Task: estimate the r2SCAN+rVV10 result for MnPtSe₄ (C2/m, monoclinic).
Answer: highest spin moment of any atom 3.481 Bohr magnetons